Computed values

[r2SCAN] Hf4C2BiS in P-6m2, #187: states at Fermi level with spin-orbit coupling = 0.30 per eV per atom
[r2SCAN] WNi14Ge in P4/mmm, #123: states at Fermi level with spin-orbit coupling = 1.13 per eV per atom
[r2SCAN] Sc2IrSi3 in Cm: states at Fermi level with spin-orbit coupling = 0.53 per eV per atom, cohesive energy with spin-orbit coupling = 5.57 eV/atom
[r2SCAN] CaIr2Zn2B in P4/mmm, #123: states at Fermi level with spin-orbit coupling = 0.32 per eV per atom, cohesive energy with spin-orbit coupling = 4.50 eV/atom
[r2SCAN] La2Au3Ge in Fmmm, #69: states at Fermi level with spin-orbit coupling = 0.57 per eV per atom
[r2SCAN] CaAu2Zn4 in P42/mnm, #136: states at Fermi level with spin-orbit coupling = 0.30 per eV per atom
[r2SCAN] Nb2V4W5 in P-1, #2: states at Fermi level with spin-orbit coupling = 0.89 per eV per atom, cohesive energy with spin-orbit coupling = 6.32 eV/atom
[r2SCAN] Y8CoAu2 in C2/m: states at Fermi level with spin-orbit coupling = 0.68 per eV per atom
[r²SCAN+rVV10] Nb2TeSe3 in P3m1, #156: states at Fermi level with spin-orbit coupling = 0.39 per eV per atom
[r2SCAN] LaRh2IrAl4 in R-3m, #166: states at Fermi level with spin-orbit coupling = 0.35 per eV per atom, cohesive energy with spin-orbit coupling = 5.30 eV/atom
[r2SCAN] SrGa2Sn4 in Cmmm, #65: states at Fermi level with spin-orbit coupling = 0.39 per eV per atom
[r2SCAN] Au2ZnAl2 in Pmmn, #59: states at Fermi level with spin-orbit coupling = 0.25 per eV per atom
[r2SCAN] V2Ir3Pt3 in P-6m2, #187: states at Fermi level with spin-orbit coupling = 0.73 per eV per atom, cohesive energy with spin-orbit coupling = 5.94 eV/atom
[r2SCAN] V6WRh in Cmmm: states at Fermi level with spin-orbit coupling = 0.79 per eV per atom, cohesive energy with spin-orbit coupling = 5.28 eV/atom
[r²SCAN+rVV10] Tl2Cu2PuSe4 in C2/m, #12: states at Fermi level with spin-orbit coupling = 0.34 per eV per atom
[r²SCAN+rVV10] Ba6Pt2NBr3 in C2/m, #12: states at Fermi level with spin-orbit coupling = 0.49 per eV per atom
[r2SCAN] YRhAu2 in I4/mmm, #139: states at Fermi level with spin-orbit coupling = 0.25 per eV per atom
[r2SCAN] HfZrCSb in P-6m2, #187: states at Fermi level with spin-orbit coupling = 0.46 per eV per atom
[r2SCAN] MgIn8Sn2 in C2/m, #12: states at Fermi level with spin-orbit coupling = 0.37 per eV per atom
[r²SCAN+rVV10] PmTb2In3Te6 in C2/m, #12: states at Fermi level with spin-orbit coupling = 0.02 per eV per atom
[r2SCAN] HfNbGa in P4/nmm: states at Fermi level with spin-orbit coupling = 0.73 per eV per atom
[r²SCAN+rVV10] Sr2Ag2BiAs in P-6m2, #187: states at Fermi level with spin-orbit coupling = 0.015 per eV per atom
[r2SCAN] Ta5MnRu4 in P4/mmm, #123: states at Fermi level with spin-orbit coupling = 0.78 per eV per atom, cohesive energy with spin-orbit coupling = 6.84 eV/atom
[r²SCAN+rVV10] BaTeSe2 in C222, #21: states at Fermi level with spin-orbit coupling = 0.18 per eV per atom